Simulation summary

When HfNi5 (space group Cmmm) (on the lattice of HfPd5) is calculated with r2SCAN meta-GGA, the net spin moment is 0.32 Bohr magnetons per atom.
We ran HSE06 hybrid DFT on orthorhombic CuSSb (space group Pnma) and found that its net spin moment is 0.00 Bohr magnetons per atom.